Calculated properties

* BiO₇Y₃ in Cmcm: HSE06 calculated energy gap 2.88 eV
* GeN₄Sc₂Zn in I4̄: PBEsol softest optical mode frequency at q = 0 (negative if unstable) 172.0 cm⁻¹, relative permittivity εr (electronic contribution, averaged over directions) 6.664, zero-frequency electronic refractive index (directional average) 2.582, birefringence Δn (ne − no) -0.006
* PSr₂ in I4₁/amd: MACE-MPA-0 (machine-learned potential) volume 40.6 Å³ per atom
* GaNi₃V₂ in Cmmm: r2SCAN shear elastic modulus 72.4 GPa, elastic modulus 192 GPa, Poisson's ratio σ 0.33, ρ_calc 7.95 g/cm³, B 181 GPa, Ranganathan–Ostoja-Starzewski anisotropy index 2.8
* ZrAl₃ (001) on a Hf (0001) substrate: r2SCAN+rVV10 work of separation 3.99 J/m2, shortest film–substrate distance 2.84 Å, CPD -0.39 eV
* CoH₅Zr₂ in P4/ncc: r2SCAN C11 239 GPa, C12 87.8 GPa, C13 101 GPa, C33 239 GPa, C44 88.4 GPa, C66 66.9 GPa
* MnSb₂Ti₆ in P6̄2m: TM (remark: doubtful: it includes the strain energy of another functional's geometry) enthalpy of formation -0.43 eV per atom
* Mg₂Zn in I4/mcm: r2SCAN interband imaginary permittivity ε″ at 3 eV 5.2, interband imaginary permittivity ε″ at 5 eV 1.1